At the r²SCAN level, BaSi (Pnma) shows a DOS within ~0.4 eV of E_F of 0.354 states/eV per atom.
According to HSE06, tetragonal Ba2SbTe5 (I4mm, no. 107) has a DOS within ~0.4 eV of E_F of 0.172 states/eV per atom.
According to r²SCAN, a Ca-for-Gd substitution (CaGd) in Heusler GdPd2In (sublattice concentration 1/8) has a DOS within ~0.4 eV of E_F of 0.526 states/eV per atom, a spin polarisation in the vicinity of the Fermi level of 2.20 %, a net spin magnetic moment per cell of 51.13 Bohr magnetons and a maximum site-projected spin moment of 7.114 Bohr magnetons.
According to MS2, trigonal ScHf3C2Te2 (P3m1, no. 156) has a DOS within ~0.4 eV of E_F of 0.319 states/eV per atom.
At the revTPSS level, tetragonal intermetallic V3W2Al (P4/mmm, no. 123) shows a DOS within ~0.4 eV of E_F of 0.839 states/eV per atom.
At the PBEsol level, monoclinic tungsten titanium tantalum oxide (WTiTa2O8) (Cm, no. 8) (lattice fixed to that of WTiV2O8) shows a DOS within ~0.4 eV of E_F of 0.176 states/eV per atom.
According to MS2, In2GeO (Fdd2) (remark: doubtful: the average over energy may be far from the value at the Fermi level itself, and can even change the other way) has a DOS within ~0.4 eV of E_F of 0.137 states/eV per atom.
According to rev-vdW-DF2, a C-for-S substitution (CS) (site 2 of 2) in triclinic Y6SbP2S3 (P-1, no. 2) (sublattice concentration 1/9) has a DOS within ~0.4 eV of E_F of 0.279 states/eV per atom.
According to MGGAC, a neutral O interstitial (O_i) in trigonal tantalum gallium carbide (Ta10Ga6C) (P-31m, no. 162) (34-atom supercell) has a DOS within ~0.4 eV of E_F of 0.308 states/eV per atom.
At the r²SCAN level, a P-for-Se substitution (PSe) in cubic CuTeSe (P213, no. 198) (with 12.5% phosphorus) shows a DOS within ~0.4 eV of E_F of 0.601 states/eV per atom.
According to LDA, a neutral missing Te atom (VTe) (site 3 of 5) in trigonal HfPd4Te5Se5 (P3m1, no. 156) (45-atom supercell) has a DOS within ~0.4 eV of E_F of 0.434 states/eV per atom.
At the HSE06 level, a Sc-for-Zr substitution (ScZr) in triclinic zirconium tungsten titanium telluride (Zr2WTiTe8) (P-1, no. 2) (sublattice concentration 1/6) shows a DOS within ~0.4 eV of E_F of 0.386 states/eV per atom.
At the PBEsol level, a neutral Rh-on-Co antisite defect (RhCo) in cubic intermetallic RhCoZnGa (F-43m, no. 216) (32-atom supercell) shows a DOS within ~0.4 eV of E_F of 0.563 states/eV per atom.
According to r2SCAN+SOC, Sr2RuGaN (P4/mmm) has a DOS within ~0.4 eV of E_F of 0.468 states/eV per atom.
According to SCAN, tetragonal scandium iridium tin germanide (Sc2Ir4SnGe) (P4/mmm, no. 123) (1/1 SL) has a DOS within ~0.4 eV of E_F of 0.232 states/eV per atom.
At the PBEsol level, rhombohedral titanium molybdenum carbide (Ti5Mo2C7) (R-3m, no. 166) shows a DOS within ~0.4 eV of E_F of 0.286 states/eV per atom, a G_Hill of 187.9 GPa, a modulus of elasticity (Hill average) of 464.5 GPa, a stiffness matrix element C11 of 554.8 GPa, a stiffness matrix element C12 of 142.3 GPa and a stiffness matrix element C13 of 181.8 GPa.
According to r²SCAN, orthorhombic intermetallic Nb8Mo6FeNi (Fmmm, no. 69) has a DOS within ~0.4 eV of E_F of 0.741 states/eV per atom.
At the PBEsol level, a Cd-for-Al substitution (CdAl) in tetragonal intermetallic NbRuAl2 (P4/mmm, no. 123) (with 12.5% cadmium) shows a DOS within ~0.4 eV of E_F of 0.601 states/eV per atom.
According to v2-sregTM, a neutral missing Mg atom (VMg) in tetragonal intermetallic MgGa2Al2 (I4/mmm, no. 139) (45-atom supercell) has a DOS within ~0.4 eV of E_F of 0.290 states/eV per atom.
According to SG4, a Sc-for-Y substitution (ScY) in tetragonal intermetallic YZnIn2 (P4/mmm, no. 123) (sublattice concentration 1/8) has a DOS within ~0.4 eV of E_F of 0.379 states/eV per atom.
According to r2SCAN+rVV10, Al substituting for Sn in ScPdCuSn (F-43m) (1 in 8) has a DOS within ~0.4 eV of E_F of 0.364 states/eV per atom.
According to AM05, Ba3GaO (Pm-3m) has a DOS within ~0.4 eV of E_F of 0.804 states/eV per atom.
At the LDA level, tetragonal intermetallic Fe6Co4PdNi (P4mm, no. 99) shows a DOS within ~0.4 eV of E_F of 1.000 states/eV per atom, a spin polarisation in the vicinity of the Fermi level of -62.38 % and a maximum site-projected spin moment of 2.838 Bohr magnetons.
According to r²SCAN, C substituting for S in Sc4NS (C2/m) (1 in 6) has a DOS within ~0.4 eV of E_F of 0.628 states/eV per atom.